r²SCAN gives SrInRuO5 in Fddd a magnetic moment of 0.00 μB/formula unit.

TPSS gives lithium niobate-type TiFeO3 (remark: other calculations of this phase find no net moment) a total spin moment of 4.0 μB/formula unit.